Calculated properties

monoclinic Na2LiSiH7 (#12) | r²SCAN | density ρ: 1.35 g/cm³ | E_coh: 2.41 eV per atom
monoclinic ThI3F (#12) | r2SCAN+rVV10 | density ρ: 6.43 g/cm³ | ΔE vs. competing phases: -12 meV atom⁻¹ | E_coh: 4.49 eV per atom
SrPd (Cmcm) | r²SCAN | density ρ: 5.94 g/cm³ | ΔE vs. competing phases: -13 meV atom⁻¹ | E_coh: 3.55 eV per atom | density of states at the Fermi level: 0.24 per eV per atom
La3Si2As2 (R-3m) | r2SCAN+rVV10 | density ρ: 5.70 g/cm³ | ΔE vs. competing phases: 23 meV atom⁻¹ | E_coh: 5.40 eV per atom | density of states at the Fermi level: 0.30 per eV per atom